Computed values

Formula  Space group  Functional  Result
Ca2LaIrO6  P21/c  r2SCAN  PDOS(E_F) of calcium 3d orbitals per eV per atom of Ca 0.007; PDOS(E_F) of lanthanum 5d orbitals per eV per atom of La 0.018; PDOS(E_F) of lanthanum 4f orbitals per eV per atom of La 0.007; PDOS(E_F) of iridium 5d orbitals per eV per atom of Ir 0.34; PDOS(E_F) of oxygen 2p orbitals per eV per atom of O 0.037
Cu3NiS4  I-42m  r2SCAN  PDOS(E_F) of copper 3d orbitals per eV per atom of Cu 0.54; PDOS(E_F) of nickel 3d orbitals per eV per atom of Ni 0.94; PDOS(E_F) of sulfur 3p orbitals per eV per atom of S 0.75